Calculated properties

Calculations on tetragonal As1 Sc1 Te1 [P4/nmm] with r2SCAN meta-GGA yield an incompressibility of 70 GPa. Calculations on a (31-1)-oriented surface of monoclinic C3 Re2 U2 [C2/m] with r2SCAN meta-GGA yield a vacuum work function of 3.1 eV. Calculations on monoclinic Hf2 N6 Ta1 Ti3 [C2/m] with r2SCAN meta-GGA yield an optical absorption per unit volume of a small spherical particle in water between 400 and 700 nm of 49 μm²/μm³ and an optical absorption per unit volume of a small spherical particle in water between 700 and 1350 nm of 1.5 μm²/μm³. With PET-OMAD-S (machine-learned potential), we obtain for tetragonal P3 Y2 Zr1 [I4/mmm] an incompressibility of 96 GPa. With r2SCAN meta-GGA, we obtain for monoclinic Mn1 Ni4 V1 [C2/m] a cell volume per atom of 11 Å³/atom. Calculations on a (11-20)-oriented surface of trigonal Cu1 I1 O6 Sr1 [P312] (thickness t = 5.1 Å) with r2SCAN meta-GGA yield a conduction band minimum below the vacuum level of 5.5 eV. With PBEsol, with the gap widened to HSE06's, we obtain for hexagonal Ba1 O4 Sn3 [P-62c] an ion-clamped dielectric constant (Eg increased to the HSE06 value) of 5.4 and a static dielectric constant with the band gap corrected to the HSE06 value of 14.1. With r²SCAN+rVV10, we obtain for beta-MgCl2 [P-3m1] (at 600 K) an a-axis κph within one 100 nm crystallite of 4.2 W m⁻¹ K⁻¹, a b-axis lattice thermal conductivity of a single 100 nm grain of 4.2 W m⁻¹ K⁻¹ and a c-axis κph within one 100 nm crystallite of 0.55 W m⁻¹ K⁻¹. Calculations on orthorhombic B2 Fe1 Mo2 [Immm] with r2SCAN meta-GGA yield an optical absorption per unit volume of a small spherical particle in water between 400 and 700 nm of 12 μm²/μm³ and an optical absorption per unit volume of a small spherical particle in water between 700 and 1350 nm of 3.4 μm²/μm³. Calculations on Zr3S3Se2Te [P3m1] (-1.6% biaxial strain in the (0001) plane) with r²SCAN+D3(BJ) yield a density of states within about 0.2 eV of the Fermi energy of 0.179 states/eV per atom, a strain energy of 5.084 meV/atom and a mean in-plane stress σ∥ (positive = tensile) of -2.041 GPa. With r²SCAN+rVV10, we obtain for a film of cubic LuRh2 (110) on half-Heusler DyNiSb (110) (remark: this method failed a lab check: work of separation) a work of separation per unit area of 3.05 J/m². Calculations on orthorhombic Ag1 La1 Mg2 [Cmcm] with r2SCAN meta-GGA yield a La 5d PDOS at EF (states/eV/La atom) of 1.31, a La 4f PDOS at EF (states/eV/La atom) of 0.11 and an Ag 4d PDOS at EF (states/eV/Ag atom) of 0.028. With r2SCAN meta-GGA, we obtain for rhombohedral Ge1 O6 Sc2 Zn1 [R3] (remark: signs depend on the cell's orientation) a second-harmonic generation coefficient d33 of -2.43 pm/V, a second-harmonic generation coefficient d31 of 2.19 pm/V, a second-harmonic generation coefficient d11 of 1.41 pm/V and a second-harmonic generation coefficient d22 of 0.15 pm/V. Calculations on rhombohedral H6 Mg3 Mo1 [R-3] with r2SCAN meta-GGA yield a Vzz at the Mg nucleus of -1.36 ×10²¹ V/m², a magnesium electric field gradient (EFG) asymmetry parameter of 0.64, a modulus of the magnesium nuclear quadrupole coupling e²Qq/h of 6.55 MHz and a highest nuclear quadrupole resonance frequency of magnesium of 1.84 MHz. With r2SCAN meta-GGA, we obtain for trigonal Fe2 Mn1 Rh3 [P-3m1] a theoretical density of 9.61 g/cm3, a ΔE vs. competing phases of -6 meV/atom, an atomisation energy per atom of 5.15 eV atom⁻¹ and a DOS at EF of 0.16 per eV per atom. With r2SCAN meta-GGA, we obtain for tetragonal Al1 Ga1 Mg1 O4 [P4_122] (temperature: 300) a lattice thermal conductivity κL in the c direction at 300 K from the phonon BTE with the r2SCAN functional of 41.08 W m⁻¹ K⁻¹.